At the HSE06 level, orthorhombic TiO$_{2}$ in Pbcn shows a calculated band gap of 3.70 eV. When TiO2 (phase not stated) is measured, the band gap is 3.01 eV. According to HISS, orthorhombic Mg$_{5}$Zn in Amm2 (+3% biaxial strain in the (100) plane, other dimensions held) has a calculated band gap of 0.00 eV.